Calculated properties

Crystal	Space group	Functional	DD-r2SCANH minimum direct gap minus fundamental gap [eV]
Al2H3F3	P1	DD-r2SCANH	0.00
O₃Y₂	No. 167	DD-r2SCANH with spin-orbit coupling	0.10